Computed values

Q: What does r²SCAN+rVV10 give for BaPdSb2 (space group Cmcm)?
A: The Sb 5p electron count per atom (filled states) is 3.8 and the DOS-weighted average of E − EF over occupied Sb 5p states is -2.94 eV.

Task: estimate the r²SCAN+rVV10 result for Rb5KI6 (space group C2/m).
Answer: Rb 4p electron count per atom (filled states) 6.0, mean energy of the filled rubidium 4p states measured from the valence band edge -9.37 eV, K 3p electron count per atom (filled states) 6.0, mean energy of the filled potassium 3p states measured from the valence band edge -12.28 eV, I 5p electron count per atom (filled states) 5.8 and mean energy of the filled iodine 5p states measured from the valence band edge -0.47 eV

Task: estimate the DFT-r2SCAN result for TiNb4In (space group Cmmm, #65).
Answer: In 5p electron count per atom (filled states) 2.5 and DOS-weighted average of E − EF over occupied In 5p states -2.49 eV

Task: estimate the DFT-r2SCAN result for Nb2Ni4Zn3 (space group P-3m1, #164).
Answer: Nb 4d electron count per atom (filled states) 4.7, DOS-weighted average of E − EF over occupied Nb 4d states -2.88 eV, Ni 3d electron count per atom (filled states) 8.9, DOS-weighted average of E − EF over occupied Ni 3d states -2.21 eV, Zn 3d electron count per atom (filled states) 9.9 and DOS-weighted average of E − EF over occupied Zn 3d states -7.48 eV

Task: estimate the DFT-r2SCAN result for Sr4In5Sn6 (space group Cmc2_1, #36).
Answer: In 5s electron count per atom (filled states) 1.2, DOS-weighted average of E − EF over occupied In 5s states -5.60 eV, In 5p electron count per atom (filled states) 2.0, DOS-weighted average of E − EF over occupied In 5p states -3.47 eV, Sn 5s electron count per atom (filled states) 1.5 and DOS-weighted average of E − EF over occupied Sn 5s states -7.26 eV

Q: What does DFT-r2SCAN give for Y2Al3Si4 (space group Cmce, #64)?
A: The Y 4d electron count per atom (filled states) is 2.2, the DOS-weighted average of E − EF over occupied Y 4d states is -3.34 eV, the Al 3p electron count per atom (filled states) is 2.0, the DOS-weighted average of E − EF over occupied Al 3p states is -5.27 eV, the Si 3p electron count per atom (filled states) is 2.9 and the DOS-weighted average of E − EF over occupied Si 3p states is -3.57 eV.

Task: estimate the DFT-r2SCAN result for LaMnPt2 (space group R-3m, #166).
Answer: Pt 5d electron count per atom (filled states) 9.1 and DOS-weighted average of E − EF over occupied Pt 5d states -3.29 eV

Q: What does DFT-r2SCAN give for Sr2NiSn3 (space group Fmmm)?
A: The Ni 3d electron count per atom (filled states) is 9.0, the DOS-weighted average of E − EF over occupied Ni 3d states is -1.33 eV, the Sn 5s electron count per atom (filled states) is 1.5, the DOS-weighted average of E − EF over occupied Sn 5s states is -7.43 eV, the Sn 5p electron count per atom (filled states) is 3.3 and the DOS-weighted average of E − EF over occupied Sn 5p states is -2.22 eV.

Task: estimate the DFT-r2SCAN result for Ac3V2N6 (space group I4/mmm, #139).
Answer: Ac 6d electron count per atom (filled states) 1.3, DOS-weighted average of E − EF over occupied Ac 6d states -3.73 eV, Ac 5f electron count per atom (filled states) 0.4, DOS-weighted average of E − EF over occupied Ac 5f states -3.33 eV, V 3d electron count per atom (filled states) 3.1 and DOS-weighted average of E − EF over occupied V 3d states -4.08 eV

Task: estimate the r²SCAN+rVV10 result for C15H8Co2MoO8 (space group P-1).
Answer: Co 3d electron count per atom (filled states) 7.7, mean energy of the filled cobalt 3d states measured from the valence band edge -2.21 eV, Mo 4d electron count per atom (filled states) 5.0, mean energy of the filled molybdenum 4d states measured from the valence band edge -2.46 eV, H 1s electron count per atom (filled states) 0.7 and mean energy of the filled hydrogen 1s states measured from the valence band edge -6.32 eV

Q: What does DFT-r2SCAN give for BaSrCu10 (space group Pmmm, #47)?
A: The Ba 5p electron count per atom (filled states) is 6.0, the DOS-weighted average of E − EF over occupied Ba 5p states is -13.55 eV, the Cu 3d electron count per atom (filled states) is 9.8 and the DOS-weighted average of E − EF over occupied Cu 3d states is -3.06 eV.

Task: estimate the r²SCAN+rVV10 result for C16H14N2O6S2 (space group P2_1/c, #14).
Answer: N 2p electron count per atom (filled states) 3.9, mean energy of the filled nitrogen 2p states measured from the valence band edge -5.14 eV, S 3p electron count per atom (filled states) 1.6 and mean energy of the filled sulfur 3p states measured from the valence band edge -7.12 eV

Task: estimate the DFT-r2SCAN result for FePd4Ag2 (space group R-3m, #166).
Answer: Fe 3d electron count per atom (filled states) 6.5, DOS-weighted average of E − EF over occupied Fe 3d states -3.49 eV, Pd 4d electron count per atom (filled states) 9.4, DOS-weighted average of E − EF over occupied Pd 4d states -2.58 eV, Ag 4d electron count per atom (filled states) 9.9 and DOS-weighted average of E − EF over occupied Ag 4d states -4.54 eV

Q: What does DFT-r2SCAN give for Y3Si4 (space group Cmcm, #63)?
A: The Y 4d electron count per atom (filled states) is 2.2, the DOS-weighted average of E − EF over occupied Y 4d states is -2.28 eV, the Si 3p electron count per atom (filled states) is 2.9 and the DOS-weighted average of E − EF over occupied Si 3p states is -3.00 eV.

Task: estimate the DFT-r2SCAN result for Y6SeO12 (space group R-3).
Answer: Y 4d electron count per atom (filled states) 1.2, mean energy of the filled yttrium 4d states measured from the valence band edge -2.22 eV, Se 4p electron count per atom (filled states) 1.5, mean energy of the filled selenium 4p states measured from the valence band edge -5.89 eV, O 2p electron count per atom (filled states) 4.9 and mean energy of the filled oxygen 2p states measured from the valence band edge -1.76 eV

Task: estimate the DFT-r2SCAN result for Pt9InSn2 (space group P4/mmm, #123).
Answer: Pt 5d electron count per atom (filled states) 9.0, DOS-weighted average of E − EF over occupied Pt 5d states -3.30 eV, In 5s electron count per atom (filled states) 1.2, DOS-weighted average of E − EF over occupied In 5s states -6.27 eV, In 5p electron count per atom (filled states) 2.0 and DOS-weighted average of E − EF over occupied In 5p states -4.80 eV

Task: estimate the DFT-r2SCAN result for Cs3AgF5 (space group P4/mbm).
Answer: Cs 5p electron count per atom (filled states) 5.9, mean energy of the filled cesium 5p states measured from the valence band edge -6.26 eV, Ag 4d electron count per atom (filled states) 9.3, mean energy of the filled silver 4d states measured from the valence band edge -3.19 eV, F 2p electron count per atom (filled states) 5.7 and mean energy of the filled fluorine 2p states measured from the valence band edge -2.36 eV

Q: What does DFT-r2SCAN give for NbIrGe (space group Pnma, #62)?
A: The Nb 4d electron count per atom (filled states) is 4.2, the DOS-weighted average of E − EF over occupied Nb 4d states is -2.78 eV, the Ir 5d electron count per atom (filled states) is 8.0, the DOS-weighted average of E − EF over occupied Ir 5d states is -3.57 eV, the Ge 4s electron count per atom (filled states) is 1.3 and the DOS-weighted average of E − EF over occupied Ge 4s states is -10.37 eV.

Task: estimate the r²SCAN+rVV10 result for Cd4AsTe2I (space group I-42m, #121).
Answer: Cd 4d electron count per atom (filled states) 10, mean energy of the filled cadmium 4d states measured from the valence band edge -8.22 eV, As 4s electron count per atom (filled states) 1.8, mean energy of the filled arsenic 4s states measured from the valence band edge -9.94 eV, As 4p electron count per atom (filled states) 4.6 and mean energy of the filled arsenic 4p states measured from the valence band edge -1.40 eV

Q: What does DFT-r2SCAN give for SrAm3V4O16 (space group P-4m2, #115)?
A: The O 2p electron count per atom (filled states) is 4.8 and the DOS-weighted average of E − EF over occupied O 2p states is -3.47 eV.

Task: estimate the DFT-r2SCAN result for Ni2Pt8Ge (space group C2/m, #12).
Answer: Ni 3d electron count per atom (filled states) 8.6, DOS-weighted average of E − EF over occupied Ni 3d states -2.32 eV, Pt 5d electron count per atom (filled states) 9.0, DOS-weighted average of E − EF over occupied Pt 5d states -3.50 eV, Ge 4s electron count per atom (filled states) 1.5 and DOS-weighted average of E − EF over occupied Ge 4s states -9.66 eV

Task: estimate the DFT-r2SCAN result for Zr2Pd4GaAl (space group P-3m1, #164).
Answer: Ga 4p electron count per atom (filled states) 2.4, DOS-weighted average of E − EF over occupied Ga 4p states -2.98 eV, Al 3p electron count per atom (filled states) 2.3 and DOS-weighted average of E − EF over occupied Al 3p states -2.91 eV

Task: estimate the r²SCAN+rVV10 result for Ba2AlSnS5 (space group Cmc2_1, #36).
Answer: S 3p electron count per atom (filled states) 5.0 and DOS-weighted average of E − EF over occupied S 3p states -2.98 eV

Task: estimate the r²SCAN+rVV10 result for Tl2PuSnSe4 (space group P2/m, #10).
Answer: Sn 5s electron count per atom (filled states) 1.8, DOS-weighted average of E − EF over occupied Sn 5s states -5.63 eV, Sn 5p electron count per atom (filled states) 1.7, Se 4p electron count per atom (filled states) 4.4 and DOS-weighted average of E − EF over occupied Se 4p states -2.63 eV

Task: estimate the DFT-r2SCAN result for LaRh6GeAs3 (space group P-6m2, #187).
Answer: Ge 4s electron count per atom (filled states) 1.4, DOS-weighted average of E − EF over occupied Ge 4s states -10.00 eV, Ge 4p electron count per atom (filled states) 2.7, DOS-weighted average of E − EF over occupied Ge 4p states -4.67 eV, As 4s electron count per atom (filled states) 1.5 and DOS-weighted average of E − EF over occupied As 4s states -12.20 eV

Q: What does r²SCAN+rVV10 give for C26H20N4O18Tb2 (space group P-1)?
A: The N 2p electron count per atom (filled states) is 2.6, the mean energy of the filled nitrogen 2p states measured from the valence band edge is -6.89 eV, the H 1s electron count per atom (filled states) is 0.6, the mean energy of the filled hydrogen 1s states measured from the valence band edge is -5.97 eV, the Tb 5d electron count per atom (filled states) is 1.2 and the mean energy of the filled terbium 5d states measured from the valence band edge is -3.89 eV.

Task: estimate the DFT-r2SCAN result for Ba3Bi2O7 (space group I4/mmm, #139).
Answer: O 2p electron count per atom (filled states) 5.1 and DOS-weighted average of E − EF over occupied O 2p states -3.32 eV

Q: What does DFT-r2SCAN give for Hf4GaBi (space group I422, #97)?
A: The Bi 6s electron count per atom (filled states) is 1.4, the DOS-weighted average of E − EF over occupied Bi 6s states is -12.45 eV, the Bi 6p electron count per atom (filled states) is 3.4 and the DOS-weighted average of E − EF over occupied Bi 6p states is -4.25 eV.

Task: estimate the r²SCAN+U result for FeInIrO6 (space group P-31c).
Answer: Fe 3d electron count per atom (filled states) 5.6, mean energy of the filled iron 3d states measured from the valence band edge -6.40 eV, In 5s electron count per atom (filled states) 0.5, mean energy of the filled indium 5s states measured from the valence band edge -5.36 eV, In 5p electron count per atom (filled states) 0.6 and mean energy of the filled indium 5p states measured from the valence band edge -4.34 eV

Q: What does DFT-r2SCAN give for EuGaSn (space group P6_3/mmc, #194)?
A: The Ga 4p electron count per atom (filled states) is 2.0, the DOS-weighted average of E − EF over occupied Ga 4p states is -3.34 eV, the Sn 5s electron count per atom (filled states) is 1.2, the DOS-weighted average of E − EF over occupied Sn 5s states is -7.87 eV, the Sn 5p electron count per atom (filled states) is 2.7 and the DOS-weighted average of E − EF over occupied Sn 5p states is -2.76 eV.

Task: estimate the DFT-r2SCAN result for ErPdPb (space group P-62m).
Answer: Pb 6p electron count per atom (filled states) 2.8 and DOS-weighted average of E − EF over occupied Pb 6p states -2.90 eV

Task: estimate the r²SCAN+U+rVV10 result for CaFe2Br8 (space group C2/m, #12).
Answer: Fe 3d electron count per atom (filled states) 5.9, mean energy of the filled iron 3d states measured from the valence band edge -5.37 eV, Br 4p electron count per atom (filled states) 5.5 and mean energy of the filled bromine 4p states measured from the valence band edge -1.40 eV